Calculated properties

| formula | symmetry | functional | remark | result |
|---|---|---|---|---|
| CoFeMn | P3m1, trigonal | PBEsol | - | unit cell volume 30.17 Å³; number of formula units Z 1; volume per atom 10.06 Å³ |
| AlRuTi | I4mm, tetragonal | LDA | doubtful | unit-cell volume 85.00 Å³; number of atoms in the cell 6 |
| La2Sr | P-3m1, trigonal | r2SCAN | - | cell volume V (Z = 1) 129.2 Å³ |
| half-Heusler BiHfRh | - | LDA | - | cell volume 249.1 Å³; number of atoms in the cell 12 |
| α-titanium | - | HSE06 | - | volume of the unit cell 34.36 Å³; number of atoms in the cell 2; volume per atom 17.18 Å³ |
| MgZnSSe | P3m1 | LDA | - | unit cell volume 86.98 Å³; number of formula units Z 1 |
| C6H2Cl2INO2 | Pnma, orthorhombic | r²SCAN+rVV10 | - | unit cell volume 845.6 Å³; number of formula units Z 4 |
| YSc4Rh2 | P21/m | r2SCAN | - | unit cell volume 306.9 Å³; number of formula units Z 2; volume per atom 21.92 Å³ |
| CClN | Imm2 | r²SCAN+D3(BJ) | doubtful | unit-cell volume 129.1 Å³; number of formula units Z 2 |
| Ba2Mg | I4/mcm | r2SCAN | - | cell volume (12 atoms) 637.4 Å³; volume per atom 53.12 Å³ |
| BPt3Sc | Pma2, orthorhombic | r2SCAN | - | volume of the conventional unit cell 148.5 Å³; number of formula units Z 2; volume per atom 14.85 Å³ |
| CsRb3Te2 | P-4m2, tetragonal | HSE06 | - | unit-cell volume 325.6 Å³; number of atoms in the cell 6; volume per atom 54.26 Å³ |
| GeLaZr | I4/mmm, tetragonal | r2SCAN | - | volume of the unit cell (Z = 4) 312.4 Å³ |
| PtSiZr | F-43m, cubic | PET-OMAD-S (machine-learned potential) | - | unit cell volume (Z = 4) 224.1 Å³; volume per atom 18.68 Å³ |
| LuCoC2 | Amm2 | PBEsol | - | cell volume V (Z = 2) 88.40 Å³; volume per atom 11.05 Å³ |
| SbScSeTe2 | C2/m, monoclinic | LDA | - | volume of the unit cell (20 atoms) 553.4 Å³; volume per atom 27.67 Å³ |
| Cs2KCu3As2 | R-3m | HSE06 | - | unit cell volume (hexagonal axes, Z = 3) 725.6 Å³ |
| B3N2P | Fmm2 | rev-vdW-DF2 | - | unit-cell volume 274.6 Å³; number of atoms in the cell 24 |
| Cs2ZnPb | Cmcm | r2SCAN | - | cell volume (16 atoms) 724.6 Å³; volume per atom 45.29 Å³ |
| YTcRu | Imma | r2SCAN | - | unit-cell volume 216.2 Å³; number of formula units Z 4 |
| CuMnPdPt | F-43m, cubic | r2SCAN | not the ground state | cell volume V 225.7 Å³; number of atoms in the cell 16 |
| NbP2Ta | Pmmn, orthorhombic | PBE | - | volume of the unit cell (8 atoms) 129.7 Å³ |
| Hg4SeTe5Zn2 | Cm, monoclinic | PBEsol | - | unit-cell volume (24 atoms) 748.4 Å³; volume per atom 31.18 Å³ |
| AgLuS2 | Pnma, orthorhombic | HSE06 | - | cell volume (Z = 4) 351.2 Å³; volume per atom 21.95 Å³ |